| Crystal | Symmetry | Functional | Result |
|---|---|---|---|
| Ba2Pd4AuSb3 | P-4m2 | PBEsol | volume of the unit cell (Z = 1) 231.5 Å³ |
| LaPt2Pb2 | P4/nmm | PBEsol | volume of the unit cell (Z = 2) 239.6 Å³ |
| HfTaAu | P4/nmm | r²SCAN | volume of the unit cell 113.1 Å³; number of atoms in the cell 6 |
| Sc31TiAg32 | Im-3m | r²SCAN | volume of the unit cell 2542 Å³; number of atoms in the cell 128 |